Simulation summary

Crystal; Space group; Theory; Remark; Result
GaPdAc; P-6m2, hexagonal; r2SCAN; -; "energy above the ground-state hull 0.0 meV per atom; crystal binding energy relative to isolated atoms 4.33 eV atom⁻¹; DOS at the Fermi level 0.67 per eV per atom; γ_band 4.77 mJ/(mol K²); mass per unit volume 8.93 g/cm^3; formation energy per atom including spin-orbit coupling -0.843 eV atom⁻¹"
Gd3Ni2Rh2Si4; Immm; r2SCAN; -; "energy above the ground-state hull 0.0 meV per atom; crystal binding energy relative to isolated atoms 5.60 eV atom⁻¹; DOS at the Fermi level 0.45 per eV per atom; γ_band 11.7 mJ/(mol K²); mass per unit volume 7.84 g/cm^3"
amorphous Si54B36Zn10 oxide; -; r2SCAN+rVV10; "a learned potential made the glass; the cells have voids"; "vibrational entropy at 300 K 1.76 k_B per atom; ZPE 110 meV per atom"
amorphous Si14As9Te71S6; -; r2SCAN+rVV10; a learned potential made the glass; "vibrational entropy at 300 K 5.44 k_B per atom; ZPE 25.3 meV per atom"
ScYGdSbO7; Imma, orthorhombic; r2SCAN; -; "CV at 50 K 32 J/(mol K); CV at 100 K 87 J/(mol K); CV at 200 K 169 J/(mol K); CV at 298 K 212 J/(mol K); CV at 600 K 255 J/(mol K); CV at 1000 K 267 J/(mol K)"
TaAlZrOx glass (Ta:Al:Zr = 68:16:16); -; r2SCAN+rVV10; a learned potential made the glass; "vibrational entropy at 300 K 2.29 k_B per atom; ZPE 74.2 meV per atom"
Bi2PtFeZr2; I-42d, tetragonal; r2SCAN; -; "CV at 50 K 50.4 J/(mol K); CV at 100 K 103.2 J/(mol K); CV at 200 K 135.0 J/(mol K); CV at 298 K 142.8 J/(mol K); CV at 600 K 147.6 J/(mol K); CV at 1000 K 148.8 J/(mol K)"
Fe2MgSr4O6S2; P-4m2, tetragonal; r2SCAN; -; "CV at 50 K 58 J/(mol K); CV at 100 K 164 J/(mol K); CV at 200 K 274 J/(mol K); CV at 298 K 320 J/(mol K); CV at 600 K 358 J/(mol K); CV at 1000 K 369 J/(mol K)"
Al8Zn2Cr; C2/m, monoclinic; r2SCAN; -; "energy above the ground-state hull 56 meV per atom; crystal binding energy relative to isolated atoms 3.21 eV atom⁻¹; DOS at the Fermi level 0.35 per eV per atom; γ_band 9.0 mJ/(mol K²); mass per unit volume 3.92 g/cm^3"
GaLa3CaSi3; Pmm2, orthorhombic; r2SCAN; -; "energy above the ground-state hull 32 meV per atom; crystal binding energy relative to isolated atoms 4.59 eV atom⁻¹; DOS at the Fermi level 0.47 per eV per atom; γ_band 8.88 mJ/(mol K²); mass per unit volume 4.88 g/cm^3"
Al2Pd4ZrLa; P-6m2, hexagonal; r2SCAN; -; "energy above the ground-state hull 28 meV per atom; crystal binding energy relative to isolated atoms 5.00 eV atom⁻¹; DOS at the Fermi level 0.71 per eV per atom; γ_band 13.28 mJ/(mol K²); mass per unit volume 7.82 g/cm^3"
Fe2V4Nb3; P-1, triclinic; r2SCAN; -; "energy above the ground-state hull 5 meV per atom; crystal binding energy relative to isolated atoms 5.33 eV atom⁻¹; DOS at the Fermi level 0.79 per eV per atom; γ_band 16.83 mJ/(mol K²); mass per unit volume 7.58 g/cm^3"